Calculated properties

trigonal Co$_{2}$Mn (P$\bar{3}$m1, no. 164)
functional: r²SCAN
R(450 nm): 53 %
R(550 nm): 55 %
R(633 nm): 57 %
R(650 nm): 58 %

orthorhombic Sn$_{2}$Ni$_{2}$Sr (Fddd, no. 70)
functional: r²SCAN
R(450 nm): 37 %
R(550 nm): 43 %
R(633 nm): 50 %
R(650 nm): 53 %